Simulation summary

## BaMnP (space group No. 129)
HSEsol results
remark: doubtful: it relaxed to a cell whose proportions differ from the given one's by over 8%
net moment: 1.34 μB/atom

## Ac2Mn2As2O3 (space group No. 139)
r²SCAN results
net moment: 0.89 μB/atom

## Cs2LiCeI6 (space group No. 225)
r2SCAN+U results
net moment: 0.10 μB/atom

## OsGa3 (space group No. 136)
r²SCAN results
net moment: 0.00 μB/atom

## ZrTi3Co2 (space group Cmcm)
r²SCAN results
net moment: 0.01 μB/atom

## 21R hexagonal perovskite Ba7Ca2Mn5O20
r2SCAN+U results
net moment: 0.00 μB/atom

## Mg8V5O16 (space group P1)
r²SCAN results
net moment: 0.03 μB/atom

## Zr2VB6 (space group No. 191)
r²SCAN results
net moment: 0.00 μB/atom

## Ba4Sr5Ca2 (space group No. 12)
r²SCAN results
net moment: 0.00 μB/atom

## MnFe2In3 (space group No. 65)
r²SCAN results
net moment: 1.40 μB/atom

## HoMnO3 (space group P63cm)
HSE06 results
remark: 4f moments left out
net moment: 0.27 μB/atom

## Fe7Co2 (space group P-3m1)
LDA results
net moment: 2.22 μB/atom